DFT results

## BaPr2CoS5 [I4/mcm]
DFT (r2SCAN) results
ΔH_f: -2.00 eV atom⁻¹

## V4C3 [C2/m]
HSE12s results
computed band gap E_g: 0.00 eV